1. cadmium pyroniobate [Fd-3m, cubic], gap: HSE06, wavelength: 589, thickness: 500: r2SCAN with independent particles and HSE06's gap, where absorption reaches 1 per μm (remark: by direct transitions alone, 0.51 eV above the indirect gap) E(α = 1 μm⁻¹) 4.12 eV